compound & symmetry & method & remark & result \\
\hline
NaCa2Cu3Sb3 & Pmmn & r²SCAN & - & total magnetization per formula unit 0.00 μ_B \\
Fe7Ir2 & P-3m1 & r²SCAN & - & magnetic moment per formula unit 21.66 μB \\
Pd13Ge2 & P-1 & r²SCAN & - & total spin moment per formula unit 0.00 μB \\
Ag₃₅La & P4/mmm, no. 123 & r²SCAN & - & net magnetic moment 0.00 μB per formula unit \\
AsGaO₆Si & P312, no. 149 & r²SCAN & - & total spin moment 0.00 μB per formula unit \\
Mn₂Sb₃V & R3̄c, no. 167 & r²SCAN & - & net magnetic moment 9.8 μB per formula unit \\
Cl₁₁Hg₅Rb & C2/m, no. 12 & r²SCAN+D3 & - & magnetic moment 0.00 μB/formula unit \\
Co₂GeMn & Cmcm, no. 63 & r²SCAN & - & total magnetic moment 5.07 μB/formula unit \\
CoCu₇O₃₂W₈ & P1, no. 1 & r²SCAN & - & net magnetic moment 0.00 μB per formula unit \\
CuGa₃P₂S₂ & Pm, no. 6 & r²SCAN & - & magnetic moment 0.00 μB/formula unit \\
NaS₃Th₂ & R3̄m, no. 166 & r²SCAN & the magnetic order is undecided & total magnetic moment 0.00 μB per formula unit \\
CuDy₂Ga & P4/mmm, no. 123 & HSE06 & not the ground state & total magnetic moment per formula unit 10.56 μB \\